Simulation summary

cubic YbTe (space group Fm-3m) / r2SCAN0 / B0: 41 GPa [measured: bulk modulus = 46 GPa]
KHgH3 (space group Pm-3m) / PET-MAD-S 1.6 (machine-learned potential) / B0: 49 GPa